Simulation summary

Compound, Space group, Method, Mean sphere-integrated spin moment per Co atom [μB]
Ti5Co, "P63/mmc, hexagonal", r²SCAN, 0.40